DFT results

compound & symmetry & case & theory & remark & result \\
\hline
AgBiF4 & P4/mmm & Zr on Bi's site, in the growth that favours it most & r²SCAN with HSE06 band edges & further charges may be stable & E_f(q = 0, EF = E_VBM) 3.14 eV \\
AgZn2GaSe4 & No. 121 & Zn antisite on the Ga site, growth conditions giving the lowest defect formation energy & r²SCAN with HSE06 band edges & further charges may be stable & E_f(q = +1, EF = E_VBM) 1.21 eV; E_f(q = 0, EF = E_VBM) 0.96 eV; E_f(q = -1, EF = E_VBM) 1.15 eV \\
ZnAlAsSe & No. 160 & Dy dopant on a Zn site, growth conditions giving the lowest defect formation energy & r²SCAN with HSE06 band edges & - & E_f(q = +1, EF = E_VBM) 0.59 eV; E_f(q = -1, EF = E_VBM) 5.03 eV; E_f(q = -2, EF = E_VBM) 8.00 eV \\
Ga4SnO7 & No. 31 & Sb dopant on a Sn site, growth conditions giving the lowest defect formation energy & r²SCAN with HSE06 band edges & further charges may be stable & E_f(q = +1, EF = E_VBM) -0.96 eV; E_f(q = 0, EF = E_VBM) 1.71 eV; E_f(q = -1, EF = E_VBM) 5.27 eV \\
brownmillerite-type Sr2In2O5 & - & Sn dopant on an In site, lattice site 4a (0 0 0.49), growth environment most favourable for its incorporation & r²SCAN with HSE06 band edges & - & E_f(q = +1, EF = E_VBM) -2.01 eV; E_f(q = 0, EF = E_VBM) 0.27 eV \\
DyPS4 & No. 142 & H in an interstitial position, growth conditions giving the lowest defect formation energy & r²SCAN with HSE06 band edges & - & E_f(q = +1, EF = E_VBM) -0.33 eV; E_f(q = 0, EF = E_VBM) 2.04 eV; E_f(q = -1, EF = E_VBM) 3.98 eV \\
MgCN2 & No. 194 & O dopant on a N site, growth conditions giving the lowest defect formation energy & r²SCAN with HSE06 band edges & - & E_f(q = +1, EF = E_VBM) 0.61 eV; E_f(q = 0, EF = E_VBM) 3.64 eV; E_f(q = -1, EF = E_VBM) 7.00 eV \\
Sr14Nb6O29 & No. 1 & vacant Sr site, lattice site 1a (0.62 0.88 0.24), growth environment most favourable for its incorporation & r²SCAN with HSE06 band edges & The perfect crystal gains by a distortion that a defect or a carrier set off in another calculation, so it is probably unstable at 0 K, and these numbers are for the undistorted form & E_f(q = +2, EF = E_VBM) 0.36 eV; E_f(q = +1, EF = E_VBM) 0.61 eV; E_f(q = 0, EF = E_VBM) 1.14 eV; E_f(q = -1, EF = E_VBM) 2.21 eV; E_f(q = -2, EF = E_VBM) 3.59 eV \\
K4ZnAs2 & No. 166 & vacant As site, growth conditions giving the lowest defect formation energy & r²SCAN+rVV10 with HSE06 band edges & further charges may be stable & E_f(q = +1, EF = E_VBM) -0.43 eV \\
ordered GaSb0.75As0.25 & No. 121 & vacant Sb site, 4d position, fractional coordinates 0, 0.5, 0.25, optimal growth conditions for forming this defect & r²SCAN+rVV10 with HSE06 band edges & - & E_f(q = +3, EF = E_VBM) 3.08 eV; E_f(q = +2, EF = E_VBM) 2.97 eV; E_f(q = +1, EF = E_VBM) 2.31 eV; E_f(q = -1, EF = E_VBM) 2.71 eV; E_f(q = -2, EF = E_VBM) 3.64 eV; E_f(q = -3, EF = E_VBM) 4.59 eV \\
KZr(HPO4)(PO4) & No. 13 & vacant H site, growth conditions giving the lowest defect formation energy & r²SCAN with HSE06 band edges & - & E_f(q = +1, EF = E_VBM) 0.92 eV; E_f(q = 0, EF = E_VBM) 1.99 eV; E_f(q = -1, EF = E_VBM) 3.60 eV \\
lithium niobite (LiNbO2) & - & N dopant on an O site, growth conditions giving the lowest defect formation energy & r²SCAN with HSE06 band edges & further charges may be stable & E_f(q = -1, EF = E_VBM) 1.14 eV \\
Na4PbO4 & No. 2 & N dopant on an O site, Wyckoff position 2i (0.34, 0.35, 0.97), at the chemical potential limit that most favours the defect & r²SCAN with HSE06 band edges & - & E_f(q = +2, EF = E_VBM) 0.72 eV; E_f(q = +1, EF = E_VBM) 1.75 eV; E_f(q = 0, EF = E_VBM) 3.41 eV; E_f(q = -1, EF = E_VBM) 6.50 eV \\
NaBS2 & R-3c & S on B's site, in the growth that favours it most & r²SCAN with HSE06 band edges & - & E_f(q = +1, EF = E_VBM) 0.48 eV; E_f(q = 0, EF = E_VBM) 1.37 eV; E_f(q = -1, EF = E_VBM) 2.95 eV \\
Cu2HgSiSe4 & No. 31 & Hg antisite on the Cu site, growth conditions giving the lowest defect formation energy & r²SCAN with HSE06 band edges & further charges may be stable & E_f(q = +1, EF = E_VBM) -0.13 eV; E_f(q = 0, EF = E_VBM) 0.91 eV \\
CaGe4O9 & No. 5 & Cr dopant on a Ge site, Wyckoff 4c, x = 0.22, y = 0.29, z = 0.32, in the chemical potential limit that most favors the defect & r²SCAN with HSE06 band edges & - & E_f(q = +3, EF = E_VBM) -3.11 eV; E_f(q = +2, EF = E_VBM) -3.58 eV; E_f(q = -1, EF = E_VBM) 5.15 eV \\
CdAlSbS & No. 160 & vacant Al site, growth conditions giving the lowest defect formation energy & r²SCAN+rVV10 with HSE06 band edges & further charges may be stable & E_f(q = +1, EF = E_VBM) 2.86 eV; E_f(q = -1, EF = E_VBM) 3.21 eV; E_f(q = -2, EF = E_VBM) 4.16 eV; E_f(q = -3, EF = E_VBM) 5.59 eV \\
CdInPS & R3m & F on S's site, in the growth that favours it most & r²SCAN+rVV10 with HSE06 band edges & - & E_f(q = +1, EF = E_VBM) -0.01 eV; E_f(q = -1, EF = E_VBM) 2.73 eV \\
ordered Hg0.25Zn0.75Te & No. 31 & Zn interstitial, growth conditions giving the lowest defect formation energy & r²SCAN+rVV10 with HSE06 band edges & further charges may be stable & E_f(q = +2, EF = E_VBM) 0.98 eV; E_f(q = +1, EF = E_VBM) 1.65 eV; E_f(q = 0, EF = E_VBM) 2.43 eV \\
Hg2P3Cl & No. 15 & F dopant on a Cl site, growth conditions giving the lowest defect formation energy & r²SCAN with HSE06 band edges & - & E_f(q = 0, EF = E_VBM) 0.69 eV; E_f(q = -1, EF = E_VBM) 2.72 eV; E_f(q = -2, EF = E_VBM) 4.16 eV \\
Cu2HfTe3 & No. 12 & Te interstitial, growth conditions giving the lowest defect formation energy & r²SCAN with HSE06 band edges & further charges may be stable & E_f(q = 0, EF = E_VBM) 2.01 eV; E_f(q = -1, EF = E_VBM) 3.05 eV \\
Cu2ZnSiTe3S & Cm & Mg on Cu's site, in the growth that favours it most & r²SCAN with HSE06 band edges & - & E_f(q = +1, EF = E_VBM) 0.77 eV; E_f(q = 0, EF = E_VBM) 1.85 eV; E_f(q = -1, EF = E_VBM) 3.56 eV \\
karrooite (MgTi2O5) & No. 63 & vacant Ti site, growth conditions giving the lowest defect formation energy & r²SCAN with HSE06 band edges & further charges may be stable & E_f(q = -4, EF = E_VBM) 14.83 eV \\
Cu10Te4S13 & No. 8 & Sb dopant on a Te site, lattice site 2a (0.21 0 0.53), growth environment most favourable for its incorporation & r²SCAN with HSE06 band edges & - & E_f(q = +1, EF = E_VBM) 0.99 eV; E_f(q = 0, EF = E_VBM) 0.75 eV; E_f(q = -1, EF = E_VBM) 0.82 eV \\
IrSbP & P21/c & O on P's site, in the growth that favours it most & r²SCAN with HSE06 band edges & further charges may be stable & E_f(q = +1, EF = E_VBM) 1.98 eV; E_f(q = 0, EF = E_VBM) 2.70 eV; E_f(q = -1, EF = E_VBM) 3.38 eV \\
SrSiN2 & No. 14 & vacant Si site, growth conditions giving the lowest defect formation energy & r²SCAN with HSE06 band edges & - & E_f(q = +2, EF = E_VBM) 2.53 eV; E_f(q = +1, EF = E_VBM) 3.97 eV; E_f(q = -1, EF = E_VBM) 7.43 eV; E_f(q = -2, EF = E_VBM) 9.59 eV; E_f(q = -3, EF = E_VBM) 11.24 eV; E_f(q = -4, EF = E_VBM) 13.46 eV \\
Sr6Y2Al4O15 & No. 5 & N dopant on an O site, lattice site 2a (0 0.5 0), growth environment most favourable for its incorporation & r²SCAN with HSE06 band edges & - & E_f(q = 0, EF = E_VBM) 2.19 eV; E_f(q = -1, EF = E_VBM) 4.53 eV \\
ordered Mg0.5Zn0.5O & No. 156 & H in an interstitial position, growth conditions giving the lowest defect formation energy & r²SCAN with HSE06 band edges & further charges may be stable & E_f(q = +1, EF = E_VBM) -0.94 eV; E_f(q = -1, EF = E_VBM) 5.93 eV \\
MgAl2O4 & No. 63 & Mg antisite on the Al site, growth conditions giving the lowest defect formation energy & r²SCAN with HSE06 band edges & further charges may be stable & E_f(q = 0, EF = E_VBM) 1.22 eV; E_f(q = -1, EF = E_VBM) 2.69 eV \\
Ca9CdO10 & No. 12 & vacant Ca site, lattice site 2a (0 0 0), growth environment most favourable for its incorporation & r²SCAN with HSE06 band edges & - & E_f(q = +2, EF = E_VBM) 3.36 eV; E_f(q = +1, EF = E_VBM) 3.80 eV; E_f(q = -2, EF = E_VBM) 5.74 eV \\
CsSCN & No. 62 & H in an interstitial position, growth conditions giving the lowest defect formation energy & r²SCAN+rVV10 with HSE06 band edges & - & E_f(q = +1, EF = E_VBM) -0.49 eV; E_f(q = 0, EF = E_VBM) 2.20 eV; E_f(q = -1, EF = E_VBM) 5.02 eV \\
Pd3P2S8 & No. 164 & F dopant on a S site, defect at 2d (1/3, 2/3, 0.6), optimal synthesis conditions for its formation & r²SCAN+rVV10 with HSE06 band edges & - & E_f(q = +1, EF = E_VBM) -0.45 eV; E_f(q = -1, EF = E_VBM) 3.30 eV \\